Sn2Cu5S7 (C2), +2.4% biaxial strain in the (100) plane by HSEsol -> DOS near EF (about ±0.4 eV) 0.302 states/eV per atom